Computed values

- a-Hf-Ge-O (cation ratio Hf:Ge = 74:26): r2SCAN+rVV10 (remark: a learned potential made the glass; this method failed its lab check; its conductivities tend to be low) Allen-Feldman thermal conductivity (100 K) 0.378 W/(m K), Allen-Feldman thermal conductivity (150 K) 0.519 W/(m K), Allen-Feldman thermal conductivity (200 K) 0.626 W/(m K), Allen-Feldman thermal conductivity (250 K) 0.706 W/(m K), Allen-Feldman thermal conductivity (400 K) 0.840 W/(m K), Allen-Feldman thermal conductivity (500 K) 0.882 W/(m K)
- amorphous Si51Al49 oxynitride with 12% N: r2SCAN+rVV10 (remark: a learned potential made the glass; this method failed its lab check; its conductivities tend to be low) Allen-Feldman thermal conductivity (100 K) 0.467 W/(m K), Allen-Feldman thermal conductivity (150 K) 0.702 W/(m K), Allen-Feldman thermal conductivity (200 K) 0.874 W/(m K), Allen-Feldman thermal conductivity (250 K) 1.00 W/(m K), Allen-Feldman thermal conductivity (400 K) 1.22 W/(m K), Allen-Feldman thermal conductivity (500 K) 1.30 W/(m K)
- a-Ge-Se-Ga (39 at.% Se and 16 at.% Ga, balance Ge): r2SCAN+rVV10 (remark: a learned potential made the glass; this method failed its lab check; its conductivities tend to be low) Allen-Feldman thermal conductivity (600 K) 0.264 W/(m K)
- a-Si0.759N0.241:H (21 at.% H, density 2.312 g/cm³): r2SCAN+rVV10 (remark: a learned potential made the glass; this method failed its lab check; its conductivities tend to be low) Allen-Feldman thermal conductivity (100 K) 0.364 W/(m K), Allen-Feldman thermal conductivity (150 K) 0.494 W/(m K), Allen-Feldman thermal conductivity (200 K) 0.575 W/(m K), Allen-Feldman thermal conductivity (250 K) 0.627 W/(m K), Allen-Feldman thermal conductivity (400 K) 0.702 W/(m K), Allen-Feldman thermal conductivity (500 K) 0.724 W/(m K)
- a-AlHfSiON (24.5 at.% Al, 11.4 at.% Hf, 6.3 at.% Si, 28.9 at.% O and 28.9 at.% N): r2SCAN+rVV10 (remark: a learned potential made the glass; this method failed its lab check; its conductivities tend to be low) Allen-Feldman thermal conductivity (100 K) 0.338 W/(m K), Allen-Feldman thermal conductivity (150 K) 0.524 W/(m K), Allen-Feldman thermal conductivity (200 K) 0.675 W/(m K), Allen-Feldman thermal conductivity (250 K) 0.791 W/(m K), Allen-Feldman thermal conductivity (400 K) 0.993 W/(m K), Allen-Feldman thermal conductivity (500 K) 1.06 W/(m K)
- amorphous aluminum strontium potassium oxide (Al0.63Sr0.21K0.16O1.235): r2SCAN+rVV10 (remark: a learned potential made the glass; this method failed its lab check; its conductivities tend to be low) Allen-Feldman thermal conductivity (100 K) 0.410 W/(m K), Allen-Feldman thermal conductivity (150 K) 0.564 W/(m K), Allen-Feldman thermal conductivity (200 K) 0.669 W/(m K), Allen-Feldman thermal conductivity (250 K) 0.744 W/(m K), Allen-Feldman thermal conductivity (400 K) 0.867 W/(m K), Allen-Feldman thermal conductivity (500 K) 0.907 W/(m K)
- a-SiSrON (36.9 at.% Si, 1.9 at.% Sr, 31.8 at.% O and 29.3 at.% N): r2SCAN+rVV10 (remark: a learned potential made the glass; this method failed its lab check; its conductivities tend to be low) Allen-Feldman thermal conductivity (600 K) 1.32 W/(m K)
- a-Hf-Y-La-O (cation ratio Hf:Y:La = 76:18:6): r2SCAN+rVV10 (remark: a learned potential made the glass; this method failed its lab check; its conductivities tend to be low) Allen-Feldman thermal conductivity (100 K) 0.426 W/(m K), Allen-Feldman thermal conductivity (150 K) 0.587 W/(m K), Allen-Feldman thermal conductivity (200 K) 0.707 W/(m K), Allen-Feldman thermal conductivity (250 K) 0.794 W/(m K), Allen-Feldman thermal conductivity (400 K) 0.931 W/(m K), Allen-Feldman thermal conductivity (500 K) 0.972 W/(m K)
- a-Te-Se-As (37 at.% Se and 5 at.% As, balance Te): r2SCAN+rVV10 (remark: a learned potential made the glass; this method failed its lab check; its conductivities tend to be low) Allen-Feldman thermal conductivity (100 K) 0.134 W/(m K), Allen-Feldman thermal conductivity (150 K) 0.138 W/(m K), Allen-Feldman thermal conductivity (200 K) 0.140 W/(m K), Allen-Feldman thermal conductivity (250 K) 0.141 W/(m K), Allen-Feldman thermal conductivity (400 K) 0.142 W/(m K), Allen-Feldman thermal conductivity (500 K) 0.142 W/(m K)
- amorphous Sb14Se64Te13S9: r2SCAN+rVV10 (remark: a learned potential made the glass; this method failed its lab check; its conductivities tend to be low) Allen-Feldman thermal conductivity (100 K) 0.131 W/(m K), Allen-Feldman thermal conductivity (150 K) 0.136 W/(m K), Allen-Feldman thermal conductivity (200 K) 0.138 W/(m K), Allen-Feldman thermal conductivity (250 K) 0.139 W/(m K), Allen-Feldman thermal conductivity (400 K) 0.141 W/(m K), Allen-Feldman thermal conductivity (500 K) 0.141 W/(m K)
- a-Ti-Pb-O (cation ratio Ti:Pb = 85:15): r2SCAN+rVV10 (remark: a learned potential made the glass; this method failed its lab check; its conductivities tend to be low) Allen-Feldman thermal conductivity (100 K) 0.439 W/(m K), Allen-Feldman thermal conductivity (150 K) 0.651 W/(m K), Allen-Feldman thermal conductivity (200 K) 0.806 W/(m K), Allen-Feldman thermal conductivity (250 K) 0.916 W/(m K), Allen-Feldman thermal conductivity (400 K) 1.09 W/(m K), Allen-Feldman thermal conductivity (500 K) 1.15 W/(m K)
- a-IGZO (Zn:In:Ga = 63:24:13): r2SCAN+rVV10 (remark: a learned potential made the glass; this method failed its lab check; its conductivities tend to be low) Allen-Feldman thermal conductivity (100 K) 0.459 W/(m K), Allen-Feldman thermal conductivity (150 K) 0.585 W/(m K), Allen-Feldman thermal conductivity (200 K) 0.668 W/(m K), Allen-Feldman thermal conductivity (250 K) 0.724 W/(m K), Allen-Feldman thermal conductivity (400 K) 0.808 W/(m K), Allen-Feldman thermal conductivity (500 K) 0.833 W/(m K)
- amorphous indium hafnium gallium oxide (In0.5Hf0.3Ga0.2O1.65): r2SCAN+rVV10 (remark: a learned potential made the glass; this method failed its lab check; its conductivities tend to be low) Allen-Feldman thermal conductivity (100 K) 0.413 W/(m K), Allen-Feldman thermal conductivity (150 K) 0.548 W/(m K), Allen-Feldman thermal conductivity (200 K) 0.646 W/(m K), Allen-Feldman thermal conductivity (250 K) 0.716 W/(m K), Allen-Feldman thermal conductivity (400 K) 0.826 W/(m K), Allen-Feldman thermal conductivity (500 K) 0.859 W/(m K)
- a-Se-Sb-Si (15 at.% Sb and 14 at.% Si, balance Se): r2SCAN+rVV10 (remark: a learned potential made the glass; this method failed its lab check; its conductivities tend to be low) Allen-Feldman thermal conductivity (600 K) 0.132 W/(m K)
- a-SiAlON (33.6 at.% Si, 5.9 at.% Al, 29 at.% O and 31.4 at.% N): r2SCAN+rVV10 (remark: a learned potential made the glass; this method failed its lab check; its conductivities tend to be low) Allen-Feldman thermal conductivity (100 K) 0.492 W/(m K), Allen-Feldman thermal conductivity (150 K) 0.771 W/(m K), Allen-Feldman thermal conductivity (200 K) 0.981 W/(m K), Allen-Feldman thermal conductivity (250 K) 1.14 W/(m K), Allen-Feldman thermal conductivity (400 K) 1.41 W/(m K), Allen-Feldman thermal conductivity (500 K) 1.50 W/(m K)
- amorphous silicon boron phosphorus oxide (Si0.37B0.34P0.29O1.975): r2SCAN+rVV10 (remark: a learned potential made the glass; this method failed its lab check; its conductivities tend to be low) Allen-Feldman thermal conductivity (600 K) 0.920 W/(m K)
- amorphous aluminum lanthanum titanium oxide (Al0.61La0.25Ti0.14O1.57): r2SCAN+rVV10 (remark: a learned potential made the glass; this method failed its lab check; its conductivities tend to be low) Allen-Feldman thermal conductivity (600 K) 1.19 W/(m K)
- amorphous C54Si46 at 2.572 g/cm³: r2SCAN+rVV10 (remark: a learned potential made the glass; the glass is under strong stress; this method failed its lab check; its conductivities tend to be low) Allen-Feldman thermal conductivity (100 K) 0.539 W/(m K), Allen-Feldman thermal conductivity (150 K) 0.849 W/(m K), Allen-Feldman thermal conductivity (200 K) 1.06 W/(m K), Allen-Feldman thermal conductivity (250 K) 1.21 W/(m K), Allen-Feldman thermal conductivity (400 K) 1.43 W/(m K), Allen-Feldman thermal conductivity (500 K) 1.49 W/(m K)
- a-C:H (21 at.% H, density 2.713 g/cm³): r2SCAN+rVV10 (remark: a learned potential made the glass; the glass is under strong stress; this method failed its lab check; its conductivities tend to be low) Allen-Feldman thermal conductivity (100 K) 0.406 W/(m K), Allen-Feldman thermal conductivity (150 K) 0.775 W/(m K), Allen-Feldman thermal conductivity (200 K) 1.16 W/(m K), Allen-Feldman thermal conductivity (250 K) 1.52 W/(m K), Allen-Feldman thermal conductivity (400 K) 2.32 W/(m K), Allen-Feldman thermal conductivity (500 K) 2.65 W/(m K)
- a-Si25O62.5Pb12.5: r2SCAN+rVV10 (remark: a learned potential made the glass; this method failed its lab check; its conductivities tend to be low) Allen-Feldman thermal conductivity (100 K) 0.275 W/(m K), Allen-Feldman thermal conductivity (150 K) 0.367 W/(m K), Allen-Feldman thermal conductivity (200 K) 0.434 W/(m K), Allen-Feldman thermal conductivity (250 K) 0.482 W/(m K), Allen-Feldman thermal conductivity (400 K) 0.571 W/(m K), Allen-Feldman thermal conductivity (500 K) 0.604 W/(m K)
- a-As-Te-Ge-Se (27 at.% Te, 24 at.% Ge and 8 at.% Se, balance As): r2SCAN+rVV10 (remark: a learned potential made the glass; this method failed its lab check; its conductivities tend to be low) Allen-Feldman thermal conductivity (600 K) 0.151 W/(m K)
- a-SiAlON (36.1 at.% Si, 4.5 at.% Al, 20.8 at.% O and 38.7 at.% N): r2SCAN+rVV10 (remark: a learned potential made the glass; this method failed its lab check; its conductivities tend to be low) Allen-Feldman thermal conductivity (600 K) 1.65 W/(m K)
- amorphous aluminum phosphorus silicon boron oxide (Al0.68P0.14Si0.11B0.07O1.695): r2SCAN+rVV10 (remark: a learned potential made the glass; this method failed its lab check; its conductivities tend to be low) Allen-Feldman thermal conductivity (600 K) 1.31 W/(m K)
- amorphous tin gallium zinc oxide (Sn0.34Ga0.33Zn0.33O1.505): r2SCAN+rVV10 (remark: a learned potential made the glass; this method failed its lab check; its conductivities tend to be low) Allen-Feldman thermal conductivity (600 K) 0.931 W/(m K)
- amorphous niobium tantalum tellurium oxide (Nb0.35Ta0.07Te0.58O2.21): r2SCAN+rVV10 (remark: a learned potential made the glass; this method failed its lab check; its conductivities tend to be low) Allen-Feldman thermal conductivity (600 K) 0.709 W/(m K)
- a-Si-Y-O (cation ratio Si:Y = 90:10): r2SCAN+rVV10 (remark: a learned potential made the glass; the cells have voids; this method failed its lab check; its conductivities tend to be low) Allen-Feldman thermal conductivity (600 K) 1.03 W/(m K)
- a-Se-Ge (41 at.% Ge, balance Se): r2SCAN+rVV10 (remark: a learned potential made the glass; this method failed its lab check; its conductivities tend to be low) Allen-Feldman thermal conductivity (600 K) 0.177 W/(m K)
- a-SiC1.703 (density 2.143 g/cm³): r2SCAN+rVV10 (remark: a learned potential made the glass; this method failed its lab check; its conductivities tend to be low) Allen-Feldman thermal conductivity (600 K) 1.07 W/(m K)
- a-Ge-Se-Si (33 at.% Se and 27 at.% Si, balance Ge): r2SCAN+rVV10 (remark: a learned potential made the glass; this method failed its lab check; its conductivities tend to be low) Allen-Feldman thermal conductivity (600 K) 0.257 W/(m K)
- amorphous tantalum zirconium yttrium scandium oxide (Ta0.34Zr0.3Y0.2Sc0.16O1.99): r2SCAN+rVV10 (remark: a learned potential made the glass; this method failed its lab check; its conductivities tend to be low) Allen-Feldman thermal conductivity (600 K) 1.01 W/(m K)
- amorphous As21In17Se56S6: r2SCAN+rVV10 (remark: a learned potential made the glass; this method failed its lab check; its conductivities tend to be low) Allen-Feldman thermal conductivity (600 K) 0.168 W/(m K)
- a-Si0.589C0.333N0.078:H (10 at.% H, density 2.502 g/cm³): r2SCAN+rVV10 (remark: a learned potential made the glass; this method failed its lab check; its conductivities tend to be low) Allen-Feldman thermal conductivity (600 K) 1.11 W/(m K)